Calculated properties

formula, symmetry, functional, result
rhombohedral GaAl3As3P, "R3m, no. 160", DFT-PBEsol, cell volume (hexagonal axes) 533.4 Å³; number of formula units Z 3
monoclinic Fe2CoAl8, "C2/m, no. 12", DFT-r2SCAN, volume of the conventional unit cell (22 atoms) 314.4 Å³
cubic DyCu2In, "Fm-3m, no. 225", DFT-r2SCAN, unit cell volume (Z = 4) 284.5 Å³
triclinic CuAlSnF7, "P1, no. 1", r2SCAN+rVV10, unit cell volume 242.0 Å³; number of atoms in the cell 20
α-cristobalite silicon dioxide, -, DFT-PBEsol, unit cell volume 176.8 Å³; number of formula units Z 4; volume per atom 14.74 Å³
Ba2CdC3N6, C2/m, PET-MAD-S 1.6 (machine-learned potential), unit cell volume 414.4 Å³; number of formula units Z 2
orthorhombic Li3Ni2Sc3O8, "F222, no. 22", r2SCAN+U, cell volume V (Z = 4) 624.6 Å³
Mo2S7, P3m1, r2SCAN+rVV10, unit-cell volume (18 atoms) 357.3 Å³